Calculated properties

orthorhombic GeH3Br (space group Cmc2_1) was studied in r2SCAN+D4, where its cell volume V (Z = 4) equals 352.6 Å³ and its volume per atom equals 17.63 Å³.

hexagonal titanium (space group P6/mmm) was studied in AM05, where its cell volume V equals 49.26 Å³ and its number of atoms in the cell equals 3.

tetragonal spinel lithium zinc niobate was studied in PBE, where its cell volume equals 318.6 Å³ and its number of formula units Z equals 4.

monoclinic W2MoCrC4 (space group Cm) was studied in PBEsol, where its unit cell volume equals 313.1 Å³ and its number of atoms in the cell equals 32.

Y2Mn2FeCoGe4 (space group C222) was studied in PBEsol, where its unit-cell volume equals 316.2 Å³ and its number of atoms in the cell equals 20.

Within r2SCAN+U, monoclinic CoAmO3 (space group C2/m) is found to have a cell volume V (20 atoms) of 225.4 Å³ and a volume per atom of 11.27 Å³.

Within LDA, rhombohedral Ga5P2As2Sb (space group R3m) is found to have a unit cell volume (hexagonal axes) of 667.8 Å³ and a number of formula units Z of 3.

Within BEEF-vdW, CuNiSn4 (space group P4/mmm) is found to have a volume of the unit cell of 134.6 Å³, a number of formula units Z of 1 and a volume per atom of 22.43 Å³.